According to rVV10, MnCrAl₂O₄Cl₄ (Fmm2) has a cell volume (48 atoms) of 752.7 Å³.
At the revTPSS level, VCr (Pm-3m) shows a volume of the unit cell of 24.06 Å³, a number of formula units Z of 1 and a volume per atom of 12.03 Å³.
At the HSEsol level, SnSe (Pm-3m) shows a volume of the unit cell of 46.76 Å³ and a number of formula units Z of 1.
According to GGA-PBEsol, iridium (Im-3m) has a volume of the conventional unit cell (2 atoms) of 29.13 Å³ and a volume per atom of 14.56 Å³.
At the r²SCAN level, Rh7Au5Be10 (R-3m) shows a volume of the conventional unit cell (hexagonal axes, Z = 3) of 788.7 Å³ and a volume per atom of 11.95 Å³.
At the MS2 level, GaInP₂ (P-4m2) shows a conventional cell volume of 184.7 Å³ and a number of formula units Z of 2.
At the r²SCAN level, SrPtSn (Pnma) shows a volume of the conventional unit cell (Z = 4) of 292.7 Å³.
According to r²SCAN, Fr₃Zn₂F₈ (R-3m) has a unit cell volume (hexagonal axes) of 842.0 Å³ and a number of atoms in the cell of 39.
According to vdW-DF-cx, Sn₃Ge (Fm-3m) has a volume of the unit cell of 402.8 Å³ and a number of formula units Z of 4.
According to r²SCAN, MnNi₂ (I4₁/amd) has a volume of the unit cell of 276.2 Å³, a number of formula units Z of 8 and a volume per atom of 11.51 Å³.
According to r2SCAN+rVV10, SrCaP₂ (P-62m) has a unit-cell volume of 311.6 Å³, a number of formula units Z of 3 and a volume per atom of 25.97 Å³.
According to r²SCAN, CsCl-type ruthenium aluminide has a unit cell volume of 26.52 Å³ and a number of formula units Z of 1.
At the r²SCAN level, LaSc₂Pd₂ (I4/mmm) shows a cell volume V (10 atoms) of 232.0 Å³ and a volume per atom of 23.20 Å³.
According to r²SCAN, CaTi2O5 (Cmcm) has a unit cell volume (Z = 4) of 402.6 Å³.
At the r2SCAN-L level, Sc₄InSiC₂ (P-6m2) shows a cell volume of 139.4 Å³ and a number of formula units Z of 1.
According to r²SCAN, Y₂Ni₅Cu₅ (Pmmm) has a unit cell volume of 165.1 Å³ and a number of atoms in the cell of 12.
At the r2SCAN+rVV10 level, La₃GeTe₂ (Immm) shows a unit-cell volume (Z = 2) of 394.3 Å³ and a volume per atom of 32.86 Å³.
At the r²SCAN level, iron oxyhydroxide (P1) shows a unit cell volume (Z = 5) of 183.2 Å³.
According to rev-vdW-DF2, GaCI (P-3m1) has a volume of the conventional unit cell (6 atoms) of 119.4 Å³.
At the GGA-PBE level, ZnCdPb4O6 (Cm) shows a unit cell volume of 529.9 Å³, a number of formula units Z of 2 and a volume per atom of 22.08 Å³.
At the r²SCAN level, In₅AlO₄ (P-3m1) shows a unit cell volume of 330.2 Å³ and a number of formula units Z of 2.
At the r²SCAN level, Ba₂AgTeO₆ (Fm-3m) shows a unit cell volume of 582.8 Å³ and a number of atoms in the cell of 40.
According to HSE, MgZn2Te3 (Imm2) has a conventional cell volume of 366.7 Å³ and a number of formula units Z of 2.
At the GGA-PBEsol level, Be₂SnPbSb₄ (I-4) shows a unit cell volume (Z = 2) of 450.7 Å³ and a volume per atom of 28.17 Å³.